DFT results

With r2SCAN, we obtain for Ca2MgRh2Sn3 (space group Cm) an electric field gradient V_zz at Mg of 1.49 ×10²¹ V/m², an EFG asymmetry parameter η at the Mg site of 0.28, a Mg quadrupolar coupling magnitude of 7.16 MHz and a highest-frequency Mg NQR line of 2.12 MHz.

Calculations on tetragonal Ba2Mg3In4Al (space group #115) with r2SCAN yield an electric field gradient V_zz at Ba of -3.35 ×10²¹ V/m², an EFG asymmetry parameter η at the Ba site of 0.90, a Ba quadrupolar coupling magnitude of 19.1 MHz, a highest-frequency Ba NQR line of 10.8 MHz, an electric field gradient V_zz at Al of -0.60 ×10²¹ V/m² and an EFG asymmetry parameter η at the Al site of 0.00.

With r²SCAN+U, we obtain for tetragonal Mg6ZnFeO8 (space group #123) an electric field gradient V_zz at Zn of -0.199 ×10²¹ V/m², an EFG asymmetry parameter η at the Zn site of 0.64, a Zn quadrupolar coupling magnitude of 0.588 MHz, a highest-frequency Zn NQR line of 0.165 MHz, an electric field gradient V_zz at Fe of 19.9 ×10²¹ V/m² and an EFG asymmetry parameter η at the Fe site of 0.10.

With r2SCAN, we obtain for orthorhombic RaLaZnAmO5 (space group #69) an electric field gradient V_zz at Ra of -17.1 ×10²¹ V/m², an EFG asymmetry parameter η at the Ra site of 0.19, an electric field gradient V_zz at La of 10.6 ×10²¹ V/m², an EFG asymmetry parameter η at the La site of 0.25, a La quadrupolar coupling magnitude of 53.0 MHz and a highest-frequency La NQR line of 11.3 MHz.